Computed values

Crystal  Theory  Remark  Result
Lu(0001) [P63/mmc] deposited on NbSi2(0001) [P6222]  r2SCAN+rVV10  -  work of separation (WoS) 3.50 J m⁻²; shortest interatomic distance across the interface 2.64 Å; work function difference (Lu minus NbSi2) -0.513 eV
RuAl(111) [Pm-3m] deposited on BaB2O4(11-20) [R3c]  r2SCAN+rVV10  this method failed a lab check: work of separation  work of separation (WoS) 1.18 J m⁻²
BaGeF6(11-20) [R-3m] deposited on AlSb(100) [F-43m]  r2SCAN+rVV10  -  work of separation (WoS) 0.31 J m⁻²; shortest interatomic distance across the interface 2.00 Å; dipole potential step across the interface -1.47 eV
P42/nmc ZrO2(100) on Pnma ScAlO3(001)  r2SCAN+rVV10  -  work of separation (WoS) 2.15 J m⁻²; shortest interatomic distance across the interface 2.04 Å; dipole potential step across the interface -0.915 eV
Ir3Si4(100) [Pnma] deposited on CuRhO2(11-20) [R-3m]  r2SCAN+rVV10  this method failed a lab check: work of separation  work of separation (WoS) 3.67 J m⁻²
Pt3Sn(111) on HfO2(110) (polar orthorhombic hafnia structure)  r2SCAN+rVV10  this method failed a lab check: a work of adhesion's change between two substrates  interfacial cleavage energy 1.56 J m⁻²; interfacial work of adhesion (bounded above by 2γ of the metal) 1.56 J m⁻²; equilibrium wetting angle θeq 95 °
YSi2(10-11) [P6/mmm] deposited on Ta2O5(100) [C2/c]  r2SCAN+rVV10  this method failed a lab check: work of separation  work of separation (WoS) 0.87 J m⁻²
Ir(111) [Fm-3m] deposited on HfN(100) [Fm-3m]  r2SCAN+rVV10  -  work of separation (WoS) 4.25 J m⁻²; shortest interatomic distance across the interface 2.67 Å; work function difference (Ir minus HfN) 3.46 eV
NiAl(110) on Ni2Si(210) (Co2Si structure)  r2SCAN+rVV10  -  interfacial cleavage energy 3.40 J m⁻²; interfacial work of adhesion (bounded above by 2γ of the metal) 3.40 J m⁻²; equilibrium wetting angle θeq 45 °; film–substrate separation 1.91 Å
Pd(001) on YF3(111) (β-YF3 structure)  r2SCAN+rVV10  this method failed a lab check: a work of adhesion's change between two substrates  interfacial cleavage energy 0.66 J m⁻²; interfacial work of adhesion (bounded above by 2γ of the metal) 0.66 J m⁻²; equilibrium wetting angle θeq 133 °
CaNb2O4(010) [Pbcm] deposited on ZnGa2O4(111) [Fd-3m]  r2SCAN+rVV10  -  work of separation (WoS) 2.67 J m⁻²; shortest interatomic distance across the interface 1.93 Å; dipole potential step across the interface -0.852 eV
Pm-3n Cr3Si(111) on P63/mmc Sm(0001)  r2SCAN+rVV10  -  work of separation (WoS) 3.61 J m⁻²; shortest interatomic distance across the interface 2.77 Å; work function difference (Cr3Si minus Sm) 1.29 eV
Pnnm OsAs2(010) on P-31m SrSb2O6(11-20)  r2SCAN+rVV10  -  work of separation (WoS) 1.87 J m⁻²; shortest interatomic distance across the interface 2.20 Å; dipole potential step across the interface -0.11 eV
Pd(111) [Fm-3m] deposited on MnPt(101) [P4/mmm]  r2SCAN+rVV10  -  work of separation (WoS) 4.18 J m⁻²; shortest interatomic distance across the interface 2.68 Å; work function difference (Pd minus MnPt) 0.33 eV
MgWO4(110) [P2/c] deposited on BaZnF4(010) [Cmc21], lattice match 2  r2SCAN+rVV10  -  work of separation (WoS) 0.477 J m⁻²; shortest interatomic distance across the interface 2.02 Å; dipole potential step across the interface 0.812 eV
HfC(100) [Fm-3m] deposited on ZrB2(10-11) [P6/mmm]  r2SCAN+rVV10  -  work of separation (WoS) 2.40 J m⁻²; shortest interatomic distance across the interface 1.68 Å; work function difference (HfC minus ZrB2) 0.0213 eV
MoSi2(001) [I4/mmm] deposited on LiTl(100) [Pm-3m]  r2SCAN+rVV10  -  work of separation (WoS) 1.65 J m⁻²; shortest interatomic distance across the interface 2.42 Å; work function difference (MoSi2 minus LiTl) 1.85 eV
Ba2ZnAs2(110) [Ibam] deposited on InGaAs2(100) [P-4m2] [zincblende (110)]  r2SCAN+rVV10  -  work of separation (WoS) 0.71 J m⁻²; shortest interatomic distance across the interface 2.75 Å; dipole potential step across the interface -2.02 eV
Rh(110) [Fm-3m] deposited on Lu2O3(110) [Ia-3]  r2SCAN+rVV10  this method failed a lab check: work of separation  work of separation (WoS) 2.23 J m⁻²
Fm-3m CrN(100) on F-43m SiGe(110)  r2SCAN+rVV10  -  work of separation (WoS) 1.29 J m⁻²; shortest interatomic distance across the interface 2.49 Å; dipole potential step across the interface -1.09 eV
Fm-3m AgBr(110) on C2/m Ga2O3(100)  r2SCAN+rVV10  -  work of separation (WoS) 0.453 J m⁻²; shortest interatomic distance across the interface 2.49 Å; dipole potential step across the interface 0.904 eV
Bi2O2Se(101) [I4/mmm] deposited on SnS(100) [Pnma]  r2SCAN+rVV10  -  work of separation (WoS) 0.478 J m⁻²; shortest interatomic distance across the interface 2.21 Å
Fm-3m Au(110) on Ia-3 In2O3(110)  r2SCAN+rVV10  this method failed a lab check: work of separation  work of separation (WoS) 1.27 J m⁻²
Tm(0001) [P63/mmc] deposited on AlN(0001)B [P63mc], lattice match 2  r2SCAN+rVV10  this method failed a lab check: work of separation  work of separation (WoS) 3.52 J m⁻²